Simulation summary

Formula  Method  Remark  Result
film of Sr2SnS4(010) on BaZnOS(010)  r2SCAN+rVV10  -  work of separation 0.74 J/m²; shortest nearest-neighbor distance across the interface 2.88 Å; interface dipole -0.51 eV
film of Al(110) on TlBr(110), coincidence cell 3  r2SCAN+rVV10  this method failed a lab check: work of separation  work of separation 0.510 J/m²
Au(111) on Sb2O3(100) (valentinite structure)  r2SCAN+rVV10  this method failed a lab check: a work of adhesion's change between two substrates  work of separation 0.50 J/m²; W_adh (upper limit 2 × metal surface energy) 0.50 J/m²; contact angle θ 127 degrees
P-3m1 Sb2Te(0001) on Pnma NiSi(111)  r2SCAN+rVV10  -  work of separation 1.48 J/m²; shortest nearest-neighbor distance across the interface 2.40 Å; work function difference (Sb2Te minus NiSi) -0.06 eV
film of PbSe(100) on GdInO3(10-10)  r2SCAN+rVV10  -  work of separation 1.20 J/m²; shortest nearest-neighbor distance across the interface 2.34 Å; interface dipole 0.873 eV
film of ScAlN2(110) [wurtzite (10-10)] on CuAlTe2(110)  r2SCAN+rVV10  -  work of separation 1.29 J/m²; shortest nearest-neighbor distance across the interface 1.82 Å; interface dipole -1.86 eV
Pt(111) on top of WO3(010) (monoclinic tungsten trioxide structure)  r2SCAN+rVV10  this method failed a lab check: a work of adhesion's change between two substrates  work of separation 0.610 J/m²; W_adh (upper limit 2 × metal surface energy) 0.614 J/m²; contact angle θ 135 degrees
P4/nmm LaCuOSe(100) on R-3m CuCrO2(1-102)  r2SCAN+rVV10  -  work of separation 0.894 J/m²; shortest nearest-neighbor distance across the interface 2.09 Å; interface dipole -0.580 eV
Fm-3m Au(111) on F-43m AlSb(111)B  r2SCAN+rVV10  this method failed a lab check: work of separation  work of separation 1.61 J/m²
film of MoP(10-10) on Pd2B(010)  r2SCAN+rVV10  -  work of separation 2.55 J/m²; shortest nearest-neighbor distance across the interface 1.96 Å; work function difference (MoP minus Pd2B) 0.81 eV
Pm-3n W(100) on Pnma BaH2(100)  r2SCAN+rVV10  this method failed a lab check: work of separation  work of separation 2.22 J/m²
film of Zr(10-11) on InGaSb2(100) [zincblende (110)]  r2SCAN+rVV10  this method failed a lab check: work of separation  work of separation 2.23 J/m²
P63/mmc Ho(10-11) on Ccce AuSn4(001)  r2SCAN+rVV10  -  work of separation 2.64 J/m²; shortest nearest-neighbor distance across the interface 2.85 Å; work function difference (Ho minus AuSn4) -1.07 eV
film of Pd20Te7(10-11) on NiSi(111)  r2SCAN+rVV10  -  work of separation 3.39 J/m²; shortest nearest-neighbor distance across the interface 2.32 Å; work function difference (Pd20Te7 minus NiSi) 0.08 eV
film of Fe(110) on AlP(110)  r2SCAN+rVV10  this method failed a lab check: work of separation  work of separation 2.91 J/m²
film of Sb2Te(0001) on Ba2NF(10-11)  r2SCAN+rVV10  this method failed a lab check: work of separation  work of separation 0.527 J/m²
film of hexagonal Si3N4(10-10) on HfSe3(101)  r2SCAN+rVV10  -  work of separation 0.94 J/m²; shortest nearest-neighbor distance across the interface 2.29 Å; interface dipole 0.75 eV
film of Ca3GeO(121) on SrTiO3(110)  r2SCAN+rVV10  -  work of separation 1.09 J/m²; shortest nearest-neighbor distance across the interface 2.30 Å
film of RbCl(100) on AcOBr(001)  r2SCAN+rVV10  -  work of separation 0.149 J/m²; shortest nearest-neighbor distance across the interface 3.52 Å; interface dipole -0.0987 eV
film of Se(10-10) on tetragonal GeO2(101)  r2SCAN+rVV10  -  work of separation 0.42 J/m²; shortest nearest-neighbor distance across the interface 2.80 Å; interface dipole -0.84 eV
R-3c Al2O3(11-23) on R-3c CaCO3(10-14)  r2SCAN+rVV10  -  work of separation 1.62 J/m²; shortest nearest-neighbor distance across the interface 1.76 Å; interface dipole -0.823 eV
film of zinc-blende BN(110) on AgInTe2(110)  r2SCAN+rVV10  -  work of separation 0.26 J/m²; shortest nearest-neighbor distance across the interface 2.88 Å; interface dipole 0.40 eV
film of WTe2(001) on FeAs2(101)  r2SCAN+rVV10  this method failed a lab check: work of separation  work of separation 0.626 J/m²
film of tetragonal YSi2(001) on NiSb2(101)  r2SCAN+rVV10  -  work of separation 1.31 J/m²; shortest nearest-neighbor distance across the interface 2.20 Å; work function difference (YSi2 minus NiSb2) -0.162 eV
Pnma TiSi(210) on Fm-3m TiC(100)  r2SCAN+rVV10  -  work of separation 2.10 J/m²; shortest nearest-neighbor distance across the interface 1.90 Å; work function difference (TiSi minus TiC) -0.20 eV
film of CuGaS2(103) on CuAlS2(103), coincidence cell 4  r2SCAN+rVV10  -  work of separation 2.01 J/m²; distance between the closest film and substrate atoms 2.26 Å; interface dipole -0.57 eV
film of CaF2(110) on CsBr(110)  r2SCAN+rVV10  -  work of separation 0.32 J/m²; shortest nearest-neighbor distance across the interface 2.99 Å; interface dipole 0.16 eV
Pna21 ZnGeN2(010) on Pna21 LiB3O5(210)  r2SCAN+rVV10  -  work of separation 0.960 J/m²; shortest nearest-neighbor distance across the interface 1.50 Å; interface dipole 0.523 eV
Fm-3m ScAs(100) on Pnma IrSi(011)  r2SCAN+rVV10  -  work of separation 1.60 J/m²; shortest nearest-neighbor distance across the interface 2.38 Å; work function difference (ScAs minus IrSi) -0.569 eV
film of CuAlS2(110) on Cu3TaS4(110)  r2SCAN+rVV10  -  work of separation 0.810 J/m²; shortest nearest-neighbor distance across the interface 2.18 Å; interface dipole 0.540 eV
Pnma Nb2C(100) on P42/nmc ZrO2(001)  r2SCAN+rVV10  this method failed a lab check: work of separation  work of separation 2.16 J/m²
Pm-3m RuAl(111) on P63/mmc MoS2(0001)  r2SCAN+rVV10  this method failed a lab check: work of separation  work of separation 1.72 J/m²